According to r²SCAN shifted to the HSE06 gap, FeMnTaGe [F-43m] has a zero-frequency electronic refractive index of 4.46, a high-frequency relative permittivity of 19.9, a n(589 nm) of 5.44, a direct absorption edge (α = 1 μm⁻¹) of 1.98 eV, a calculated blueshift of the absorption onset from the bandgap of 0.68 eV and a direct absorption edge (α = 10 μm⁻¹) of 2.38 eV.
According to r²SCAN+U shifted to the HSE06 gap, MgNiMnO9P2 [Pnma] has a zero-frequency electronic refractive index of 1.89, a high-frequency relative permittivity of 3.56, a n(589 nm) of 1.95, a zero-frequency electronic birefringence Δn(0) of 0.041, a birefringence Δn at 589 nm of 0.039 and a direct absorption edge (α = 1 μm⁻¹) of 3.12 eV.
At the r²SCAN shifted to the HSE06 gap + spin-orbit coupling level, bismuth(III) chloride (BiCl3) [Pnma] shows a zero-frequency electronic refractive index of 2.25, a high-frequency relative permittivity of 5.04, a n(589 nm) of 2.37, a zero-frequency electronic birefringence Δn(0) of 0.081, a birefringence Δn at 589 nm of 0.102 and an Abbe no. of 13.
According to r²SCAN+rVV10 shifted to the HSE06 gap, Tl2TbHoSe4 [P2/m] has a zero-frequency electronic refractive index of 2.73, a high-frequency relative permittivity of 7.46, a n(589 nm) of 2.98, a zero-frequency electronic birefringence Δn(0) of 0.094, a birefringence Δn at 589 nm of 0.121 and a direct absorption edge (α = 1 μm⁻¹) of 2.90 eV.
At the r²SCAN+rVV10 shifted to the HSE06 gap level, MnPS3 [P-31m] shows a zero-frequency electronic refractive index of 2.44, a high-frequency relative permittivity of 5.96, a n(589 nm) of 2.57, a zero-frequency electronic birefringence Δn(0) of 0.319, a birefringence Δn at 589 nm of 0.381 and an Abbe no. of 14.
According to r²SCAN shifted to the HSE06 gap, Mg7Ba6H26 [Immm] has a zero-frequency electronic refractive index of 1.97, a high-frequency relative permittivity of 3.89, a n(589 nm) of 2.04, a zero-frequency electronic birefringence Δn(0) of 0.014, a birefringence Δn at 589 nm of 0.015 and an Abbe no. of 20.
At the r²SCAN+rVV10 shifted to the HSE06 gap level, PaCs2I2Br4 [C2/m] shows a zero-frequency electronic refractive index of 1.80, a high-frequency relative permittivity of 3.23, a n(589 nm) of 1.83, a zero-frequency electronic birefringence Δn(0) of 0.046, a birefringence Δn at 589 nm of 0.053 and an Abbe no. of 35.
According to r²SCAN+rVV10 shifted to the HSE06 gap, C11H13ClN2O5S [P-1] has a zero-frequency electronic refractive index of 1.73, a high-frequency relative permittivity of 2.98, a n(589 nm) of 1.77, a zero-frequency electronic birefringence Δn(0) of 0.247, a birefringence Δn at 589 nm of 0.294 and an Abbe no. of 21.
At the r²SCAN shifted to the HSE06 gap level, PmRbF4 [Pnma] shows a zero-frequency electronic refractive index of 1.53, a high-frequency relative permittivity of 2.34, a n(589 nm) of 1.54, a zero-frequency electronic birefringence Δn(0) of 0.009, a birefringence Δn at 589 nm of 0.009 and an Abbe no. of 95.
According to r²SCAN shifted to the HSE06 gap, MoNb12O33 [P1] has a zero-frequency electronic refractive index of 2.20, a high-frequency relative permittivity of 4.83, a n(589 nm) of 2.28, a zero-frequency electronic birefringence Δn(0) of 0.060, a birefringence Δn at 589 nm of 0.067 and an Abbe no. of 20.
At the r²SCAN+rVV10 shifted to the HSE06 gap level, LaCmO2Br2 [P4mm] shows a zero-frequency electronic refractive index of 2.09, a high-frequency relative permittivity of 4.37, a n(589 nm) of 2.13, a zero-frequency electronic birefringence Δn(0) of 0.049, a birefringence Δn at 589 nm of 0.052 and an Abbe no. of 36.
According to r²SCAN+rVV10 shifted to the HSE06 gap, Ca2YbSbBr3 [P4/mmm] has a zero-frequency electronic refractive index of 2.23, a high-frequency relative permittivity of 4.99, a n(589 nm) of 2.45, a zero-frequency electronic birefringence Δn(0) of 0.149, a birefringence Δn at 589 nm of 0.276 and a direct absorption edge (α = 1 μm⁻¹) of 1.85 eV.